| crystal | symmetry | method | superconducting temperature at other mu star (0.10) [K] | superconducting temperature at other mu star (0.16) [K] |
|---|---|---|---|---|
| MoPt2-type Pt2W | - | r2SCAN | 2.2 | 0.71 |
| RuYSi | Pnma, orthorhombic | r2SCAN | 3.5 | 1.3 |